{"formula": "PtRuZr2Sb2", "sg": "I-42d", "case": "at a temperature of 300 K", "xc": "r2SCAN", "frequency below which heat is carried (50%) [cm-1]": 61, "frequency below which heat is carried (90%) [cm-1]": 146}
{"formula": "Cd4TeSe3", "sg": "P-43m", "case": "selenium interstitial (Se_i)", "xc": "r2SCAN+rVV10 with HSE06 band edges", "unpaired electrons (charge +2)": 0.00, "unpaired electrons (charge +1)": 1, "unpaired electrons (charge 0)": 0.00}
{"formula": "CaFe2P2O9H", "sg": "Pbam", "xc": "r2SCAN+U", "electron density of states mass [m_e]": 24, "effective density of conduction states at 300 K [per cm³]": 2.9e+21, "distance to the next conduction band of its spin [eV]": 0.00, "hole density of states mass [m_e]": 23, "effective density of valence states at 300 K [per cm³]": 2.8e+21, "distance to the next valence band of its spin [eV]": 0.00}
{"formula": "UCeNa2S4", "sg": "P2/m", "xc": "r2SCAN", "magnetic moment [μB per atom]": 0.50}